Computed values

At the PBEsol level, YAgGa (C2/m) shows a unit-cell volume of 244.5 Å³, a number of atoms in the cell of 12 and a volume per atom of 20.37 Å³. According to GFN1-xTB (tight binding), rhombohedral Bi2Se3 (R-3m) has a unit-cell volume (hexagonal axes) of 385.3 Å³ and a number of atoms in the cell of 15. According to PBE, Cs3NbAl2C3 (P-62m) has a unit-cell volume of 206.4 Å³, a number of atoms in the cell of 9 and a volume per atom of 22.93 Å³. At the LDA level, AlB2-type ScB₂ (P6/mmm) shows a unit-cell volume (Z = 1) of 28.70 Å³. According to MS2, ScF₃ (Pm-3m) has a unit-cell volume (4 atoms) of 65.64 Å³. According to PBE, V₂Se₅ (I4/mmm) has a unit-cell volume (Z = 2) of 487.0 Å³. At the r2SCAN level, YZr₂N₃ (I4/mmm) shows a unit-cell volume of 153.6 Å³, a number of formula units Z of 2 and a volume per atom of 12.80 Å³. At the LDA level, In5P2As3 (I-4m2) shows a unit-cell volume of 522.7 Å³, a number of atoms in the cell of 20 and a volume per atom of 26.14 Å³. According to r2SCAN, BaSrSc₆Ti₂Os₆Sb₂ (Pmm2) has a unit-cell volume of 380.7 Å³, a number of formula units Z of 1 and a volume per atom of 21.15 Å³. At the HSE06 level, AgZnCdTlS₄ (Aem2) shows a unit-cell volume (32 atoms) of 770.5 Å³ and a volume per atom of 24.08 Å³. According to r2SCAN, SrTiF₆ (Fm-3m) has a unit-cell volume of 631.7 Å³ and a number of formula units Z of 4. At the HSE06 level, Li₂CdTiO₄ (I-42m) shows a unit-cell volume (Z = 2) of 191.7 Å³.